{"compound": "cubic NpRh₃H", "space_group": "#221", "method": "r2SCAN meta-GGA", "Np 6d partial density of states at the Fermi level per eV per Np atom": 0.21, "Np 5f partial density of states at the Fermi level per eV per Np atom": 0.38, "Rh 4d partial density of states at the Fermi level per eV per Rh atom": 1.08, "H 1s partial density of states at the Fermi level per eV per H atom": 0.015}
{"compound": "tetragonal InVI₂F", "space_group": "#123", "method": "r2SCAN+U+rVV10", "formation energy [eV/atom]": -1.2}
{"compound": "monoclinic CoMnP₄O₁₂", "space_group": "#15", "method": "r2SCAN+U", "bulk-to-shear modulus ratio": 1.88, "v_l [km s⁻¹]": 5.72, "transverse sound velocity [km s⁻¹]": 3.19, "Debye-averaged speed of sound [km s⁻¹]": 3.55, "Debye characteristic temperature [K]": 459, "minimum phonon thermal conductivity [W/mK]": 1.3}
{"compound": "vertical MoₓW₁₋ₓS₂ (x = 0.5)/SnSe₂ heterostructure of monolayers", "method": "r2SCAN+rVV10 with HSE06 band edges", "conduction-band offset (Mo₀.₅W₀.₅S₂ minus SnSe₂) [eV]": 1.04}
{"compound": "2H-MoS₂", "system": "pair made of a F dopant on a S site and the H interstitial", "method": "r2SCAN meta-GGA", "metastable (+2/+1) thermodynamic transition level above the valence band edge [eV]": 0.22}
{"compound": "monoclinic ZrMoSn₂S₈", "space_group": "#12", "system": "+2.4% uniaxial strain parallel to [100]", "method": "GAM", "near-Fermi-level density of states (DOS, window half-width ≈ 0.4 eV) [states/eV per atom]": 0.473}
{"compound": "monoclinic Tl₂BiP₂S₇", "space_group": "#15", "method": "r2SCAN+rVV10 shifted to the HSE06 gap", "n at 589 nm along the indicatrix axis 50° from the crystallographic c axis": 2.71, "RI at 589 nm (along b)": 2.84, "refractive index at 589 nm in a direction 19° from the a axis": 2.95}
{"compound": "monoclinic Rb₂HgUCl₆", "space_group": "#11", "method": "r2SCAN+rVV10", "V/N [Å³ per atom]": 34}
{"compound": "TiTa2CrN4", "space_group": "R3m", "method": "DFT (PBEsol)", "V/N [Å³ per atom]": 10}
{"compound": "orthorhombic RbAuSe", "space_group": "#63", "system": "(001) biaxial strain, ε = -2%", "method": "DFT (PBEsol)", "strain energy E_s [meV/atom]": 2.555, "mean in-plane stress (negative in compression) [GPa]": -0.648}
{"compound": "cubic TiMnFeSb", "space_group": "#216", "method": "r2SCAN meta-GGA", "CIELAB lightness": 80, "a* (CIELAB colour)": 2, "b*": 5, "C*_ab": 5}
{"compound": "AuSnSb2", "space_group": "Cmmm", "method": "TM", "near-Fermi-level density of states (DOS, window half-width ≈ 0.2 eV) [states/eV per atom]": 0.445, "average electron speed at the Fermi level [10⁵ m/s]": 9.374}
{"compound": "tetragonal Rb₂KZrTeBrF₄", "space_group": "#107", "method": "r2SCAN meta-GGA", "magnetic moment [μB per atom]": 0.0}
{"compound": "Ga6PAs4Sb", "space_group": "Cm", "system": "neutral As vacancy (site 4 of 4), 36-atom cell, from the pure elements", "method": "DFT (PBEsol)", "formation enthalpy [eV]": 2.7}
{"compound": "Y3CuO6", "space_group": "P-1", "method": "r2SCAN+U", "magnetic moment [μB per atom]": 0.0}
{"compound": "α-Mg2V2O7", "space_group": "P21/c", "system": "interstitial V", "method": "HSE06 hybrid DFT", "(+1/0) thermodynamic transition level above the valence band edge [eV]": 3.13, "(+1/0) thermodynamic transition level below the conduction band edge [eV]": 1.65, "(0/−1) thermodynamic transition level above the valence band edge [eV]": 3.52, "(0/−1) thermodynamic transition level below the conduction band edge [eV]": 1.26}